Computed values

Within r2SCAN, a neutral Li vacancy (site 3 of 3) in Li3CuCl4 (R3m) (32-atom cell, from the pure elements) is found to have a ΔE_f of 3.24 eV.

Within r2SCAN, a neutral missing N atom in Y3ZnN (Pnma, No. 62) (nitrogen-rich environment) is found to have a ΔE_f of 4.52 eV.

Within r2SCAN, a neutral missing Cu atom in NiCu3 (Pm-3m, No. 221) (copper-rich environment) is found to have a ΔE_f of 1.48 eV.

Within MACE-MPA-0 (machine-learned potential), a neutral missing Al atom in InAlS2 (Pnma, No. 62) (32-atom host supercell, chemical potentials taken from the elemental phases) (remark: doubtful: it includes the strain energy of another functional's geometry) is found to have a ΔE_f of 1.51 eV.

A neutral Au antisite on the Sr site in Sr2AuSb (P4/mmm, No. 123) (32-atom host supercell, chemical potentials taken from the elemental phases) was studied in r2SCAN, where its ΔE_f equals 2.67 eV.

A neutral P antisite on the B site (site 1 of 4) in B4P3As (P3m1, No. 156) (32-atom host supercell, chemical potentials taken from the elemental phases) was studied in vdW-DF-cx (remark: doubtful: it includes the strain energy of another functional's geometry), where its ΔE_f equals 3.48 eV.

Within r2SCAN+SOC, a neutral Sn vacancy (site 2 of 2) in Y8Sn5Bi (I-4) (28-atom cell, from the pure elements) (remark: doubtful: it includes the strain energy of another functional's geometry) is found to have a ΔE_f of 3.52 eV.

Within r2SCAN, a neutral missing Al atom in η-Ti3NiAl2O (aluminum-rich environment) is found to have a ΔE_f of 3.33 eV.

A neutral missing Y atom (next to 1 Bi, 7 Mg and 6 Y) in Mg5Y6Bi (Immm, No. 71) (24-atom host supercell, chemical potentials taken from the elemental phases) was studied in r2SCAN+SOC (remark: doubtful: it includes the strain energy of another functional's geometry), where its ΔE_f equals 1.60 eV.

Within r2SCAN, a neutral Nb vacancy in NbPt2Zn (P4/mmm) (Nb-rich) is found to have a ΔE_f of 2.53 eV.

A neutral missing Ga atom in Pd5Ga3 (Pbam, No. 55) (4h position, fractional coordinates 0.15, 0.85, 0.5, under gallium-rich conditions) was studied in r2SCAN, where its ΔE_f equals 1.46 eV.

A neutral missing As atom in monoclinic As2Se3 (P2_1/c, No. 14) (Wyckoff 4e, x = 0.11, y = 0.18, z = 0.49, arsenic-rich growth conditions) was studied in r2SCAN+rVV10 (remark: ends as Se on As's site beside a vacancy of Se), where its ΔE_f equals 1.40 eV.

Within r2SCAN, a neutral missing Mg atom (next to 4 Au, 6 Mg and 4 Zn) in Mg3Au2Zn (P4/mmm, No. 123) (24-atom host supercell, chemical potentials taken from the elemental phases) (remark: doubtful) is found to have a ΔE_f of 1.12 eV.

A neutral Zr-on-Ga antisite in Zr4CuGa (I422) (24-atom cell, from the pure elements) was studied in MACE-MPA-0 (machine-learned potential) (remark: doubtful: it relaxed to a cell whose proportions differ from the given one's by over 8%), where its ΔE_f equals 1.97 eV.

Within HSE06, neutral interstitial N in Cu6Zn5Ge (P2/m, No. 10) (24-atom host supercell, chemical potentials taken from the elemental phases) (remark: doubtful: it includes the strain energy of another functional's geometry) is found to have a ΔE_f of 2.67 eV.

A neutral missing Mg atom in RbMgAuTe2 (C2/m, No. 12) (30-atom host supercell, chemical potentials taken from the elemental phases) was studied in LDA (remark: doubtful: it includes the strain energy of another functional's geometry), where its ΔE_f equals 2.67 eV.

A neutral O vacancy in Li2O2 (C2/m) (O-rich) was studied in r2SCAN, where its ΔE_f equals 0.80 eV.

Within r2SCAN, a neutral missing vanadium atom in IrVO5 (C2/c, No. 15) (vanadium-rich environment) is found to have a ΔE_f of 10.93 eV.

A neutral Pt vacancy in RhCo2Pt (P4/mmm) (32-atom cell, from the pure elements) was studied in r2SCAN, where its ΔE_f equals 2.11 eV.

A neutral missing Pd atom in La5Pd2Au (I4/mcm, No. 140) (32-atom host supercell, chemical potentials taken from the elemental phases) was studied in HSE06 (remark: doubtful: it includes the strain energy of another functional's geometry), where its ΔE_f equals 2.43 eV.

A neutral Zr antisite on the Co site (site 1 of 5) in ZrCo3Si2 (C2/m, No. 12) (36-atom host supercell, chemical potentials taken from the elemental phases) was studied in PET-OMat-S (machine-learned potential), where its ΔE_f equals 1.90 eV.

A neutral H interstitial in Cs2KZrOF5 (I4mm) (30-atom cell, from the pure elements) was studied in PBEsol, where its ΔE_f equals 1.93 eV.

A neutral missing Se atom in Bi3Te2Se (P-3m1, No. 164) (36-atom host supercell, chemical potentials taken from the elemental phases) was studied in optB88-vdW (remark: doubtful: it includes the strain energy of another functional's geometry), where its ΔE_f equals 2.13 eV.

Within r2SCAN, the neutral La self-interstitial in La2RuAgC (P4/mmm, No. 123) (30-atom host supercell, chemical potentials taken from the elemental phases) is found to have a ΔE_f of 4.15 eV.